Q: What does r2SCAN, with independent particles give for monoclinic Tm2CO [No. 15]?
A: The film extinction coefficient at 365 nm is 1.06 and the real part of the film's complex refractive index at 365 nm is 2.31.

Task: estimate the r2SCAN, with independent particles result for hexagonal ThRu3Si2 [No. 191].
Answer: film extinction coefficient at 365 nm 2.61 and real part of the film's complex refractive index at 365 nm 2.59

Task: estimate the r2SCAN, with independent particles result for tetragonal NbWSi4 [No. 123].
Answer: film extinction coefficient at 365 nm 2.39 and real part of the film's complex refractive index at 365 nm 4.01

Q: What does r2SCAN with the gap of HSE06, with independent particles give for monoclinic Rb3Ag2F6 [No. 15]?
A: The film extinction coefficient at 365 nm is 0.01 and the real part of the film's complex refractive index at 365 nm is 1.61.

Q: What does r2SCAN+rVV10 with the gap of HSE06, with independent particles give for tetragonal CuAlGeS4 [No. 82]?
A: The film extinction coefficient at 365 nm is 0.71 and the real part of the film's complex refractive index at 365 nm is 3.22.

Q: What does r2SCAN, with independent particles give for orthorhombic Sc2SbS [No. 62]?
A: The film extinction coefficient at 365 nm is 1.84 and the real part of the film's complex refractive index at 365 nm is 2.67.

Task: estimate the r2SCAN, with independent particles result for full-Heusler Ru2TiAl.
Answer: film extinction coefficient at 365 nm 3.61 and real part of the film's complex refractive index at 365 nm 4.20

Q: What does r2SCAN, with independent particles give for rhombohedral Bi6NbO12 [No. 148]?
A: The film extinction coefficient at 365 nm is 0.31 and the real part of the film's complex refractive index at 365 nm is 3.11.